{"compound": "CrFe₂Ru", "space_group": "I4/mmm", "method": "PBEsol+SOC", "remark": "doubtful", "DOS within ~0.2 eV of EF [states/eV per atom]": 1.088, "largest atomic spin magnetic moment [μ_B]": 1.083, "maximum absolute local orbital moment [μ_B]": 0.032}
{"compound": "Au3CuIn", "space_group": "P21/c", "system": "(110) surface, 8.7 Å film", "method": "PBEsol", "DOS within ~0.2 eV of EF [states/eV per atom]": 0.322}
{"compound": "CuPt-ordered In₂AsSb", "space_group": "R3m", "method": "v2-sregTM", "remark": "doubtful", "DOS within ~0.2 eV of EF [states/eV per atom]": 0.030}
{"compound": "WTiNb₂C₄", "space_group": "Pmm2", "system": "lattice fixed to that of WTiMo₂C₄", "method": "MS2", "DOS within ~0.2 eV of EF [states/eV per atom]": 0.520}
{"compound": "TaW₆Mo", "space_group": "P4/mmm", "method": "r2SCAN+rVV10", "DOS within ~0.2 eV of EF [states/eV per atom]": 0.347}
{"compound": "Ta2MnRu", "space_group": "P4/mmm", "method": "SOGGA", "DOS within ~0.2 eV of EF [states/eV per atom]": 0.871, "average band velocity magnitude at EF [10⁵ m/s]": 2.978, "spin polarization P close to the Fermi level [%]": 18.12, "largest atomic spin magnetic moment [μ_B]": 0.128}
{"compound": "Ta₈Pd (100)", "space_group": "I4/mmm", "system": "film thickness 19.3 Å", "method": "HISS", "DOS within ~0.2 eV of EF [states/eV per atom]": 0.660}
{"compound": "BaCuZn2", "space_group": "R3m", "method": "OFR2", "DOS within ~0.2 eV of EF [states/eV per atom]": 0.583, "average band velocity magnitude at EF [10⁵ m/s]": 5.224}
{"compound": "Pd₆Cu₂Ge (001)", "space_group": "C2/m", "system": "film thickness 15.4 Å", "method": "v2-sregTM", "DOS within ~0.2 eV of EF [states/eV per atom]": 0.522}
{"compound": "Ni₄TeS₃", "space_group": "Pm", "system": "+1.5% strain along [100], no Poisson relaxation", "method": "r2SCAN+rVV10", "DOS within ~0.2 eV of EF [states/eV per atom]": 0.711, "strain energy [meV per atom]": 1.452, "uniaxial stress (tension positive) [GPa]": 1.677}
{"compound": "BaZn₂AlSn (100)", "space_group": "I4mm", "system": "film thickness 9.2 Å", "method": "HSE12+SOC", "DOS within ~0.2 eV of EF [states/eV per atom]": 0.363}
{"compound": "Ag₃Cu₂NiBi₂", "space_group": "R3m", "system": "lattice fixed to that of Ag₃Cu₂NiSn₂", "method": "LDA", "DOS within ~0.2 eV of EF [states/eV per atom]": 0.242}